DFT results

| Formula | Symmetry | Case | Theory | Remark | Result |
|---|---|---|---|---|---|
| AlNbO$_{4}$ | C2/m | - | r2SCAN | - | C46 -8.2 GPa |
| β-Si$_{3}$N$_{4}$ | - | Ge–Si complex (GeSi–SiN) | HSE06 | Ge_Si–Si_N can rearrange into a lower defect | (+3/+2) level relative to the valence band maximum 1.10 eV; (+3/+2) level's depth below the conduction band minimum 4.68 eV |
| WNbCa2N5 | Cmc21, #36 | - | r2SCAN | - | hole effective mass along the a axis 1.2 m_e; hole effective mass along c 2.0 m_e; hole effective mass along b 3.1 m_e |
| CaMgGa2 | P4/mmm | Ag substituting for Mg, 1 in 8 | r²SCAN+D3(BJ)-ATM | - | electronic density of states near the Fermi level (within about 0.4 eV) 0.294 states/eV per atom |